Q: What does r2SCAN with HSE06 band edges give for the point defect As_Ge in high-temperature barium germanate?
A: The charge-state transition level (+/−) referenced to the VBM is 3.77 eV and the charge-state transition level (+/−) under the CBM is 1.72 eV.

Task: estimate the r2SCAN+rVV10 result for α-vanadium pentoxide (space group #59) (T/K = 600).
Answer: intragranular κ_lat along the a axis (grain size 100 nm) 4.9 W/m-K, single-grain lattice thermal conductivity κ_l (b axis, 100 nm grain) 2.8 W/m-K and lattice contribution to the thermal conductivity along c within one grain of size 100 nm 1.9 W/m-K

Task: estimate the DFT-r2SCAN result for AgCuHgF6 (space group #102).
Answer: calculated smallest valence-to-conduction band separation at the same k-point 0.42 eV and calculated energy gap including spin-orbit interaction 0.29 eV

Q: What does r2SCAN+U give for Ba3Cr2MoO9 (space group P63/mmc)?
A: The absolute value of the nuclear quadrupole coupling constant of molybdenum is 0.961 MHz and the highest nuclear quadrupole resonance frequency of molybdenum is 0.288 MHz.